Simulation summary

r²SCAN+rVV10 run on Cd₂PI (I4̄2d, no. 122) finished: formation energy = -0.35 eV per atom
HSE06 run on BeLi₂SbH (P3m1, no. 156) finished: theoretical least direct gap = 2.37 eV, density = 3.01 g/cm³
PBEsol run on Cs₂GeCS (P6̄m2, no. 187), (112̄0) surface, 5.4 Å slab (remark: doubtful: the cells may differ in a second way, such as a distortion that only some of them made, so their differences needn't come from the stated change) finished: surface energy = -0.38 J/m²
MACE-MPA-0+D3(BJ) (machine-learned potential) run on LiO₃Br (R3m, no. 160) finished: lowest optical phonon at the zone centre (negative if imaginary) = -32.74 cm⁻¹
r²SCAN+U run on nickel chromate (NiCrO₄) (Cmcm, no. 63) finished: largest atomic moment = 1.67 μB, magnetisation = 0.00 T, lead of parallel spins over the best other order = -6 meV per magnetic atom
HSE06 run on phosphorus oxynitride (PON) (R32, no. 155) finished: theoretical band gap = 6.86 eV
PBE run on double perovskite PtNiLa₂O₆ finished: volume = 12.7 Å³ per atom
HSE06 run on Sr4MgRe2O12 (R-3m) finished: theoretical least direct gap = 3.26 eV
PBE run on FeAg (P4/mmm) (remark: doubtful: it includes the strain energy of another functional's geometry) finished: energy of mixing from Ag and Fe in the Fm-3m structure = 335.1 meV/atom
optB86b-vdW run on thallium tetrachloroaurate (TlAuCl₄) (C2/c, no. 15) finished: density = 5.46 g/cm³, energy above competing phases = -62 meV/atom
r2SCAN run on TlSe-type thallium indium disulfide finished: density = 6.09 g/cm³, energy above competing phases = 18 meV/atom, cohesive energy = 3.27 eV/atom
r²SCAN+rVV10 run on AuAgCs₂Br₆ (I4/mmm, no. 139) (remark: or more) finished: electron mass in the heaviest direction = 50 mₑ, greatest mass of either carrier in any direction = 50 mₑ
r2SCAN run on La₂Pb₂O₇ (Imma, no. 74) finished: electronic permittivity by r2SCAN = 5.33
r2SCAN run on GaPtO₂ (R3̄m, no. 166) finished: formation energy = -1.40 eV per atom
rVV10 run on orthorhombic germanium monosulfide, sheet, 5 ML finished: cleavage energy = 0.55 J/m²
r2SCAN run on In₂SiH₂Te₂ (Imm2, no. 44) finished: formation energy = -0.20 eV per atom
r2SCAN run on Co₁₂P₇ (P6̄, no. 174) finished: volume = 10.6 Å³ per atom
vdW-DF-C09 run on yttrium monochloride (YCl) (R3̄m, no. 166), sheet, 1-layer-thick film finished: cleavage energy = 0.37 J/m²
PET-OMat-S (machine-learned potential) run on SrPt2As2 (P4/nmm), -2.4% biaxial strain in the (100) plane finished: energy relative to the unstrained cell = 11.93 meV/atom, mean in-plane stress, positive in tension = -4.079 GPa
PET-OMAD-S (machine-learned potential) run on SnSi₇ (R3m, no. 160) finished: volume = 21.6 Å³ per atom
r²SCAN+rVV10 run on iodine pentoxide (I₂O₅) (Fdd2, no. 43) finished: volume = 15.6 Å³ per atom
r²SCAN run on aluminum-doped 4H-SiC with a doping concentration of 10^20.5 cm⁻³, annealed at 1200 °C after growth at 2200 °C, an anion share of 0.5 and a hydrogen pressure of 10^−1 bar (remark: hydrogen from H2 or its compound with the anion, whichever gives it the lower chemical potential) finished: log10 of the holes per cm³ = 20.50, acceptor level = 0.160 eV, supersaturation = -0.0795 eV
PET-OMAD-S (machine-learned potential) run on fcc technetium finished: bulk modulus = 266 GPa; vs lab value: Tc (P63/mmc): bulk modulus 281 GPa
r2SCAN run on NaSb(BO3)2 (R-3) finished: formation energy = -2.21 eV per atom
r2SCAN run on NiCu₃S₈ (R3̄, no. 148) finished: width of the hyperbolic range of photon energy = 0.00 eV, chroma C* = 20, lightness L* = 49, redness a* = 4, yellowness b* = -19, least plasma energy over polarisations = 3.80 eV
r2SCAN run on PtMgSi (Pnma, no. 62) finished: volume = 17.5 Å³ per atom
PBEsol, Reuss's bound at 300 K run on Th₃GeC (Cmcm, no. 63) finished: Reuss bulk modulus at 300 K by PBEsol = 90 GPa
LDA run on AuRu (P6̄m2, no. 187) finished: lowest optical phonon at the zone centre (negative if imaginary) = 105.8 cm⁻¹
r2SCAN run on Ra₃N₆C₂ (C2/m, no. 12) finished: largest atomic moment = 0.25 μB, magnetisation = 0.00 T
MACE-MPA-0 (machine-learned potential) run on WGeC2 (R3m) finished: lowest optical phonon at the zone centre (negative if imaginary) = 110.2 cm⁻¹
HSE06 run on In₃Cs₂Sb₃Te (Cm, no. 8) finished: theoretical least direct gap = 1.33 eV
r2SCAN run on NiPt2Al2 (P4/m) finished: volume = 13.6 Å³ per atom